First-principles data

DFT (PBEsol) gives AlYN2 [No. 156] an elastic constant C13 of 113.8 GPa, an elastic constant C33 of 206.1 GPa, an elastic constant C44 of 34.98 GPa, a Poisson's ratio ν_H in the Hill approximation of 0.360, a longitudinal sound speed in the polycrystalline material of 6.778 km/s and an isotropic aggregate V_S of 3.166 km/s.
r2SCAN+rVV10 predicts that Be3Sb2P4 [No. 160] has a calculated density of 3.80 g/cc, an E_compound − E_competing phases of 251 meV atom⁻¹, a cohesive energy of the solid of 3.53 eV per atom and a density of states at the Fermi energy of 0.03 per eV per atom.
r2SCAN+rVV10 predicts that Te2S3Cl [No. 2] has a hole effective mass at 5° from the normal to the ac plane of 0.60 m0, a hole mass 22° off the bc-plane normal of 1.7 m0 and a hole effective mass at 19 degrees from the crystallographic c direction of 3.6 m0.
HSE06 hybrid DFT gives K2VF6 [C2/m] a calculated direct band gap of 3.23 eV.
r2SCAN meta-GGA predicts that the 193Ir Mössbauer parameters of Sn2IrTi6 [No. 189] has an isomer shift at Ir nuclei with respect to a metallic Ir absorber of 2.80 mm/s.
HSE06+SOC gives hole-type charge carriers in K2SiO2N2H4 [No. 14] (remark: The holes are so heavy that they may hop rather than move in bands, which the calculation assumes) a maximum power factor per unit relaxation time (PF/τ) at 300 K of 6.5 ×10¹⁰ W/(m K² s), a maximum power factor per unit relaxation time (PF/τ) at 600 K of 6.9 ×10¹⁰ W/(m K² s) and a maximum power factor per unit relaxation time (PF/τ) at 900 K of 6.4 ×10¹⁰ W/(m K² s).
r2SCAN meta-GGA predicts that Ta4AlP [P4/mcc] has a volume of 16.2 A^3/atom.
r2SCAN meta-GGA predicts that Ag4Pd2Ca3 [No. 12] has a minimum Ag–Ag interatomic distance of 2.67 Å, a NN Pd–Ag separation of 2.75 Å, a NN Ca–Pd separation of 2.94 Å and a NN Ca–Ag separation of 3.03 Å.
r2SCAN+SOC gives the (110) surface of PdIrHfSc [No. 216] (4.6 Å thin film) an average DOS within approximately ±0.2 eV of the Fermi level of 0.717 states/eV per atom.
r2SCAN+rVV10 gives AgCeKSe3 [No. 11] an average partial charge on potassium by Bader partitioning of 0.82 e, an average partial charge on silver by Bader partitioning of 0.20 e, an average partial charge on cerium by Bader partitioning of 1.83 e and an average partial charge on selenium by Bader partitioning of -0.95 e.
r2SCAN with HSE06 band edges gives a native La interstitial in Zr2La2O7 [No. 12] (remark: further charges may be stable) a zero-phonon line energy E_ZPL for capture of a hole by the defect with charge +2 of 3.85 eV, a Franck–Condon shift for hole capture at charge +2 of 0.74 eV, a mean energy of the phonons coupled to hole capture by a centre of charge +2 of 61 meV, a lower bound on the electron–phonon coupling strength (Huang–Rhys S) for hole capture at defect charge +2 of 12.2, a classical activation energy for non-radiative capture of a hole by the defect with charge +2 of 3.27 eV and a free-to-bound emission peak (radiative hole capture, initial q = +2) of 3.11 eV.
HSE06 hybrid DFT predicts that V2GaC [P63/mmc] (-1.5% biaxial strain in the (0001) plane) (remark: without LO-TO splitting) has an ω_max(Γ) of 733 cm⁻¹.